compound & space group & case & theory & remark & result \\
\hline
orthorhombic CsCl2F & Pnma, No. 62 & - & r2SCAN & - & mean atomic volume 28.3 Å3/atom \\
triclinic C16H13BrO2S & P-1, No. 2 & - & r2SCAN + SOC & - & valence-band spin-splitting energy 0.00 meV; valence-band spin-splitting coefficient α 0.00 eV Å; CB spin splitting 0.00 meV; conduction band spin splitting parameter αc 0.00 eV Å \\
tetragonal RhY2Si2 & P4/mbm, No. 127 & - & r2SCAN & - & real part of the dielectric constant at a wavelength of 633 nm 9.5; absorptive part ε2 of the complex permittivity for 633 nm light 15 \\
Y2TiNbSi2 & P-4m2 & - & r2SCAN & - & ħω_p 2.46 eV; root-mean-square Fermi velocity 3.08 ×10⁵ m/s; product of electrical resistivity ρ and carrier mean free path λ 25.6 ×10⁻¹⁶ Ω m²; ωp,min 0.37 eV; ωp,max 3.00 eV; figure of merit ρλ along the optimal transport axis 17.2 ×10⁻¹⁶ Ω m² \\
monoclinic MnBaCsS4 & P21/m, No. 11 & - & r2SCAN+rVV10 & - & hole effective mass at 7° from the a axis 1.1 m₀; effective mass of holes in the b direction 1.8 m₀; hole effective mass mh* at 7° from the (001) normal 3.8 m₀ \\
Ba2AsSe3Br & Pnma & Sn on As's site & HSE06 & further charges may be stable & (-/+) defect level above the top of the valence band 0.83 eV; (-/+) defect level below the bottom of the conduction band 1.76 eV \\
monoclinic ZnBa2SbP & P21/m, No. 11 & (10-1) surface plane, outermost layer Sb, subsurface Ba & r2SCAN+rVV10 & - & directionally averaged tensile surface stress -0.5 N/m \\
film of Bi2O3(010) on Sb2Te3(0001) & - & - & r2SCAN+rVV10 & - & work per unit area to separate the interface into two free surfaces 0.271 J m-2; minimum distance across the interface d_min 3.14 Å; potential step due to the interface dipole -0.133 eV \\
film of MgGeAs2(001) on SrHfO3(010) & - & - & r2SCAN+rVV10 & - & work per unit area to separate the interface into two free surfaces 1.22 J m-2; minimum distance across the interface d_min 1.99 Å; potential step due to the interface dipole 0.87 eV \\
tetragonal SnMgCu2S4 & I-42m, No. 121 & Cu vacancy & DD-RSH-CAM & - & (-/0) defect level above the top of the valence band 0.11 eV; (-/0) defect level below the bottom of the conduction band 1.96 eV \\
trigonal SnZn3S2F6 & P-3m1, No. 164 & - & r2SCAN & has imaginary modes & ion-clamped dielectric constant 3.29; RI 1.81; refractive index anisotropy (Δn) 0.117; below-gap reflectance 0.084; high-frequency polarizability α∞ 18.7 Å³ per formula unit; highest polar longitudinal optical phonon frequency 547 cm^-1 \\
monoclinic Sr2Ge3O8 & C2/m, No. 12 & free carriers (electrons) & r2SCAN + SOC & - & Seebeck coefficient at 300 K and a carrier concentration of 1e+18 cm⁻³ -370 μV/K; Seebeck coefficient at 300 K and a carrier concentration of 1e+19 cm⁻³ -183 μV/K; Seebeck coefficient at 300 K and a carrier concentration of 1e+20 cm⁻³ -54 μV/K \\
orthorhombic Ga6Cr6Hf & Imm2, No. 44 & - & r2SCAN & - & Cr–Cr nearest-neighbor distance 2.41 Å; nearest-neighbour bond length d(Cr–Ga) 2.59 Å; nearest-neighbour bond length d(Hf–Ga) 2.86 Å \\
amorphous O0.6667Hf0.1667Si0.1667 & - & native O interstitial, averaged over sites, EF = E_VBM, relative to O2 molecules & HSE06 & this method failed its lab check; a learned potential made the glass & formation energy in charge state +1 -0.25 eV; formation energy in charge state 0 0.87 eV; formation energy in charge state -1 3.14 eV; formation energy in charge state -2 5.20 eV \\
BeGeP2 & I-42d & Sb on Ge's site & r2SCAN with HSE06 band edges & further charges may be stable & (0/+) defect level above the top of the valence band 1.39 eV; (0/+) defect level below the bottom of the conduction band 0.23 eV \\
rhombohedral WTeSe & R3m, No. 160 & - & r2SCAN+rVV10 & - & modulus of rigidity 32 GPa; Young's modulus (Y) 78 GPa \\